{"formula": "NbTe", "sg": "P-6m2", "xc": "HSE06", "min. optical phonon freq. at Γ (imag. as negative) [1/cm]": 237.9}
{"formula": "HgCs2F", "sg": "C2/m", "xc": "r2SCAN+rVV10", "mean net atomic charge of Cs from Bader analysis [e]": 0.76, "mean net atomic charge of Hg from Bader analysis [e]": -0.62, "mean net atomic charge of F from Bader analysis [e]": -0.89}
{"formula": "Li4MnFe3B4O12", "sg": "P1", "xc": "r2SCAN+U", "electron DOS effective mass [m_0]": 0.98, "NC (300 K) [cm^-3]": 2.5e+19, "ΔE to next CB (same spin) [eV]": 0.08, "hole density-of-states effective mass [m_0]": 21, "effective density of states in the valence band at room temperature [cm^-3]": 2.4e+21, "ΔE to next VB (same spin) [eV]": 0.21}
{"formula": "SnIn4Co2Hf4", "sg": "P2/m", "xc": "r²SCAN", "per-atom electron population of the occupied In(5p) states": 2.2, "mean energy of the filled indium 5p states measured from the Fermi level [eV]": -3.32, "per-atom electron population of the occupied Sn(5s) states": 1.3, "mean energy of the filled tin 5s states measured from the Fermi level [eV]": -7.86, "per-atom electron population of the occupied Sn(5p) states": 2.7, "mean energy of the filled tin 5p states measured from the Fermi level [eV]": -3.51}
{"formula": "Al3YC3", "sg": "P63/mmc", "case": "p-type carriers", "xc": "r2SCAN + spin-orbit coupling", "remark": "The undoped crystal's own electrons and holes change the coefficient by 10 μV/K or more up to 10¹⁸ per cm³ at 300 K, up to 10¹⁹ at 600 K and up to 10²⁰ at 900 K, and the second set's often at heavier doping and lower temperature too. Those values, of which some even have their sign reversed, hang on the gap, and on giving electrons and holes the same relaxation time. r2SCAN usually makes a gap too narrow. HSE06 gives these bands a gap of 0.60 eV", "Seebeck coefficient at 600 K and a carrier concentration of 1e+18 cm⁻³ [μV K⁻¹]": -44, "Seebeck coefficient at 600 K and a carrier concentration of 1e+19 cm⁻³ [μV K⁻¹]": 158, "Seebeck coefficient at 600 K and a carrier concentration of 1e+20 cm⁻³ [μV K⁻¹]": 133, "Seebeck coefficient at 600 K and a carrier concentration of 1e+21 cm⁻³ [μV K⁻¹]": 62}
{"formula": "lanthanum disilicide contact on CdZnTe2(001)", "xc": "r2SCAN with HSE06 band edges", "remark": "this method failed a lab check: a barrier's change between two contacts on one III–V crystal; this method failed a lab check: a barrier's change between two nitrides or other such compounds on Si or Ge", "Schottky barrier Φn [eV]": 0.36, "Schottky barrier Φp [eV]": 1.11}
{"formula": "AgAsSeO6", "sg": "P312", "xc": "r2SCAN + spin-orbit coupling", "remark": "The undoped crystal's own electrons and holes change the coefficient by 10 μV/K or more up to 10¹⁸ per cm³ at 600 K and up to 10¹⁹ at 900 K, and the second set's often at heavier doping and lower temperature too. Those values, of which some even have their sign reversed, hang on the gap, and on giving electrons and holes the same relaxation time. r2SCAN usually makes a gap too narrow. HSE06 gives these bands a gap of 1.97 eV", "a-axis electrical conductivity per relaxation time σ/τ of the undoped material at 600 K [×10¹⁸ per Ω m s]": 0.014, "a-axis electrical conductivity per relaxation time σ/τ of the undoped material at 900 K [×10¹⁸ per Ω m s]": 0.24, "relaxation-time-normalized electrical conductivity of the undoped crystal parallel to the c axis at 600 K [×10¹⁸ per Ω m s]": 0.011, "relaxation-time-normalized electrical conductivity of the undoped crystal parallel to the c axis at 900 K [×10¹⁸ per Ω m s]": 0.19}
{"formula": "PtLa5Ge2", "sg": "Pbam", "xc": "r²SCAN", "bulk modulus [GPa]": 54}
{"formula": "ZrH2Po", "sg": "R3m", "xc": "r2SCAN shifted to the HSE06 gap", "ordinary refractive index at 589 nm": 2.78, "index of refraction along c at a wavelength of 589 nm": 4.23}
{"formula": "Sc4SbS3", "sg": "P63/mmc", "case": "(10-16) surface", "xc": "r2SCAN+rVV10", "electron work function [eV]": 3.62}
{"formula": "InGeO3", "sg": "P-31m", "case": "T = 300 K", "xc": "r²SCAN", "a-axis phonon thermal conductivity κph [W/mK]": 23, "κph ∥ b [W/mK]": 23, "lattice part of the thermal conductivity along c [W/mK]": 17}
{"formula": "CoAl6", "sg": "P-1", "xc": "PBEsol+DMFT", "highest long-lived on-site d-electron moment in the paramagnetic (PM) phase [μ_B]": 0.105, "max. d-shell μ_inst [μ_B]": 1.312, "mass enhancement m*/m": 1.104}